Calculated properties

Q: What does r2SCAN meta-GGA give for BaCuP (Pnma, orthorhombic)?
A: The unit cell volume (Z = 4) is 356.9 Å³.

Q: What does PBEsol+D3(BJ) give for K2AlInTe4 (I-42m)?
A: The volume of the unit cell is 476.5 Å³, the number of formula units Z is 2 and the volume per atom is 29.78 Å³.